DFT (r2SCAN) gives K2BiInO4 (P2/m, no. 10) a formation energy of -1.57 eV/atom.
DFT (r2SCAN) gives AgZn14Al (Amm2, no. 38) a formation energy of 0.02 eV/atom.